Computed values

According to r²SCAN, tetragonal Sc₂WO₆ (P4₂/mnm, #136) has an energy offset between the first and second valence bands of 0.24 eV.